Simulation summary

Within SevenNet-0 (machine-learned potential), YCu5Sb [#123] is found to have a volume of 17.3 Å³/atom.
Cd2SnZn2Te5 [#9] was studied in r2SCAN meta-GGA, where its volume equals 33.5 Å³/atom.